Simulation summary

PBEsol gives CaRuO₄ in I4₁/a, tetragonal (+0.5% (001) biaxial strain) (remark: doubtful: the gap is so narrow that the bands may be crossed or inverted) a theoretical min. direct gap of 0.264 eV.
r2SCAN+D3(BJ) predicts that the (11-20) surface of MgHfAs2 in R-3m (11.4 Å film) (remark: doubtful: the gap is so narrow that the bands may be crossed or inverted) has a theoretical min. direct gap of 0.135 eV.